Simulation summary

Crystal & Space group & Method & Maximum zone-centre vibrational frequency of the computational cell [cm^-1] & ΔH_mix relative to Ba2MgS2Br2 (I4/mmm) and Sr2MgS2Br2 (I4/mmm) [meV per atom] \\
\hline
ordered Ba1.5Sr0.5MgS2Br2 & Amm2 & PET-MAD-S 1.6 (machine-learned potential) & 373.3 & 1.732 \\